Co2Ni in P-3m1
functional: DFT (PBEsol)
intrinsic resistivity at 300 K: 2 μΩ·cm

monoclinic Zr2HgI2Br2 in C2/m
functional: HISS
electron effective mass: 0.81 m_0

monoclinic Sr7Ga16PoTe16Se16 in P2
functional: HSEsol
cell volume per atom: 29 Å^3/atom

NbSiSb in P4/nmm
functional: r2SCAN meta-GGA
unscreened free-carrier plasma energy ħω_p: 2.39 eV
lowest unscreened intraband plasma energy over electric-field directions: 2.32 eV
lowest bulk plasmon energy: 19.16 eV
fraction of incident sunlight absorbed by an opaque specimen: 52 %
visible transmittance T_vis at a film thickness of 10 nm: 20 %
hyperbolic window width: 0.00 eV

monoclinic Mn-Rh-Zn compound MnRhZn in Cm
functional: r2SCAN + SOC
Rh orbital moment for magnetization along the b axis: 0.002 μ_B

monoclinic ZrO2 in P21/c, La on Zr's site next to Ti on Zr's site
functional: r2SCAN meta-GGA
remark: the host may rearrange around La_Zr–Ti_Zr(+1)
trap level Et − Ev (+1/0): -0.28 eV

monoclinic Ni-Rh compound NiRh in C2/m
functional: r2SCAN meta-GGA
Bader volume averaged over Ni sites: 10.6 Å³
Bader volume averaged over Rh sites: 14.3 Å³

monoclinic ordered SiSe1.5S0.5 in Cm, N substituting for Se (N_Se), lattice site 2a (0.37 0 0.09), growth environment most favourable for its incorporation
functional: r2SCAN+rVV10 with HSE06 band edges
remark: further charges may be stable
E_f(q = 0, EF = E_VBM): 2.42 eV
E_f(q = -1, EF = E_VBM): 3.72 eV

orthorhombic Y-Ni-Zn compound Y3Ni2Zn9 in Immm
functional: r2SCAN meta-GGA
DOS at EF: 0.59 per eV per atom

cubic Y2O3, pair made of Al substituting for Y and Al substituting for Y (Al_Y–Al_Y)
functional: r2SCAN meta-GGA
complex binding energy (positive = bound) for Al_Y× + Al_Y• ⇌ (Al_Y-Al_Y)•: 0.73 eV
complex binding energy (positive = bound) for Al_Y× + Al_Y× ⇌ (Al_Y-Al_Y)×: 0.42 eV
complex binding energy (positive = bound) for Al_Y′ + Al_Y× ⇌ (Al_Y-Al_Y)′: 0.49 eV

Sc2FePd in P4/mmm
functional: r2SCAN meta-GGA
DOS at EF: 0.90 per eV per atom

melilite-type Eu2MgSi2O7, Y substituting for Eu (Y_Eu), 1/8 substitution
functional: HSE06 hybrid DFT
ΔE_sub: 1.6 eV

orthorhombic ordered Sr0.5Ca0.5PtSi0.5Ge2.5 in Amm2
functional: LAK
density of states N(E) averaged over approximately EF ± 0.4 eV: 0.302 states/eV per atom

tetragonal Sm2O2Te in I4/mmm
functional: r2SCAN shifted to the HSE06 gap
remark: 4f levels left out
theoretical energy difference ΔE (absorption onset minus band gap): 0.91 eV
optical absorption edge at 10 μm⁻¹ (direct transitions only): 3.08 eV
direct contribution to the absorption coefficient at 589 nm: 0.00 per μm
ideal solar cell efficiency for a 0.5 μm thick absorber with direct absorption only: 3.2 %

rhombohedral YSiO in R-3m
functional: mBJ
strong-absorption edge at α = 10 × 10⁴ cm⁻¹: 2.292 eV
R at 589 nm: 31.53 %
optical constant n at 589 nm: 3.551
absorption index k at 589 nm: 0.177
optical constant n at 193 nm: 1.732
absorption index k at 193 nm: 1.511

Sr2FeScO5 in Cmc21, at 300 K
functional: r2SCAN+U
median heat-carrier speed in the least thermally conductive direction: 2.4 km/s
median τph (heat carriers, lowest-κ direction): 8.5 ps

trigonal Y-Rh-Cu compound Y3Rh2Cu in P-3m1
functional: r2SCAN meta-GGA
ε2 at 0.5 eV excluding the intraband (Drude) term: 79
ε2 at 0.75 eV excluding the intraband (Drude) term: 38
ε2 at 1 eV excluding the intraband (Drude) term: 28
ε2 at 1.25 eV excluding the intraband (Drude) term: 18
ε2 at 1.5 eV excluding the intraband (Drude) term: 14
ε2 at 2 eV excluding the intraband (Drude) term: 9.7

rhombohedral Sc-Rh-Cu-In compound Sc4RhCu2In in R-3m
functional: r2SCAN meta-GGA
Bader volume averaged over Sc sites: 11.6 Å³
Bader volume averaged over Rh sites: 28.5 Å³
Bader volume averaged over Cu sites: 21.5 Å³
Bader volume averaged over In sites: 28.3 Å³

Ba5Sb4(201)/ScAuSn(110) heterojunction, lattice match 2
functional: r2SCAN+rVV10 with HSE06 band edges
ΔEv (Ba5Sb4 relative to ScAuSn): -0.777 eV
ΔEc (Ba5Sb4 relative to ScAuSn): -0.218 eV

Ta(110) grown on TaAs2(10-1), lattice match 3
functional: r2SCAN+rVV10
ideal work of separation: 3.11 J m-2
shortest interfacial contact distance: 2.45 Å
ΔΦ (Ta relative to TaAs2): -0.0310 eV

tetragonal magnesium iron ruthenium phosphide (MgFeRuP2) in I-4m2
functional: r2SCAN meta-GGA
Bader volume averaged over Mg sites: 6.0 Å³
Bader volume averaged over Fe sites: 12.3 Å³
Bader volume averaged over Ru sites: 17.7 Å³
Bader volume averaged over P sites: 16.8 Å³

orthorhombic La-Ir-In compound La3IrIn2 in Cmmm
functional: r2SCAN meta-GGA
EFG tensor eigenvalue Vzz for In: -8.22 ×10²¹ V/m²
indium electric field gradient (EFG) asymmetry parameter: 0.89
magnitude of the In quadrupole coupling constant: 153 MHz
frequency of the uppermost In NQR line: 23.8 MHz

trigonal HgInSeI in P3m1
functional: r2SCAN+rVV10
EFG tensor eigenvalue Vzz for I: 7.48 ×10²¹ V/m²
iodine electric field gradient (EFG) asymmetry parameter: 0.00
magnitude of the I quadrupole coupling constant: 124 MHz
frequency of the uppermost I NQR line: 37.3 MHz

monoclinic Y4BBr6 in C2/c
functional: r2SCAN+rVV10
ρλ along the worst axis: 299 ×10⁻¹⁶ Ω m²
spin polarization of the current: -11 %

orthorhombic Pt-Au compound Pt5Au3 in Cmmm
functional: r2SCAN meta-GGA
mean ε2 over 800–2500 nm (interband only, no Drude term): 48

ZnO in Pbca, (010) surface, 9.6 Å film
functional: HSE06 hybrid DFT
E_surf: 0.8 J m-2

(001) tetragonal Pb2OSe surface in P4/nmm
functional: r2SCAN meta-GGA
E_surf: 0.1 J m-2

triclinic GeVO(PO4) in P-1
functional: r2SCAN+U shifted to the HSE06 gap
refractive index at 589 nm for light polarized at 11° to b: 1.86
refractive index (589 nm, 34° from c): 1.95
RI at 589 nm (vibration direction 10° from a): 1.98

CrVO4-III
functional: r2SCAN+U
Cr phonon band center: 299 cm^-1
V phonon band center: 416 cm^-1
O phonon band center: 468 cm^-1

triclinic C24H18CuN2O8 in P-1
functional: r2SCAN+rVV10
band-gap shift per unit pressure: 17.9 meV/GPa
theoretical volume deformation potential of the band gap aV: -0.21 eV
theoretical aV (lowest direct gap): -0.16 eV
hydrostatic bulk modulus: 11.9 GPa

monoclinic Ca-Mg-Cu compound Ca8Mg2Cu in C2/m
functional: r2SCAN meta-GGA
stiffness matrix element C46: 2.7 GPa

Ba3(BO3)P in P63/mmc, F on O's site
functional: HSE06 hybrid DFT
trap level Et − Ev (+1/-1): 2.01 eV
trap depth Ec − Et (+1/-1): 0.26 eV